{"formula": "amorphous Sb51Se49", "xc": "r²SCAN with HSE06's shift", "remark": "a learned potential made the glass; this method failed a lab check: Tauc gap, between like materials", "computed Tauc gap [eV]": 0.863}
{"formula": "(100) KTlO surface", "sg": "C2/m, no. 12", "case": "terminated by K over Tl, from the bulk band edges", "xc": "r2SCAN meta-GGA", "surface electron affinity [eV]": 2.10}
{"formula": "RaSn(BO3)2", "sg": "R-3, no. 148", "xc": "r²SCAN+SOC", "valence spin splitting [meV]": 0.00, "valence spin splitting coefficient α [eV Å]": 0.00, "conduction spin splitting [meV]": 0.00, "conduction spin splitting coefficient α [eV Å]": 0.00}
{"formula": "YCoB4", "sg": "Pbam, no. 55", "xc": "r²SCAN, at 300 K with vibrations", "volume at 300 K with vibrations by r2SCAN [Å³ per atom]": 9.62}
{"formula": "Zr2RuSi3", "sg": "P63/mmc, no. 194", "xc": "DFT (PBEsol)", "volume [Å³ per atom]": 15.1}
{"formula": "ZnBe3Te4", "sg": "P-43m, no. 215", "case": "F substituting for Te, at the chemical potential limit most favorable to the defect", "xc": "r²SCAN with HSE06 band edges", "formation energy with Fermi level at valence band top (charge +1) [eV]": 1.53, "formation energy with Fermi level at valence band top (charge 0) [eV]": 3.27, "formation energy with Fermi level at valence band top (charge -1) [eV]": 4.27}
{"formula": "TiNbAl", "sg": "P63/mmc, no. 194", "xc": "r2SCAN meta-GGA", "width of hyperbolic range [eV]": 0.00, "mean interband ε2 from 800 to 2500 nm": 42}
{"formula": "Ti3Fe2Pd2As4", "sg": "Pm, no. 6", "xc": "r2SCAN meta-GGA", "electrons per atom (filled shells, As 4s)": 1.6, "band centre from the Fermi level (filled shells, As 4s) [eV]": -12.06, "electrons per atom (filled shells, As 4p)": 3.9, "band centre from the Fermi level (filled shells, As 4p) [eV]": -4.15}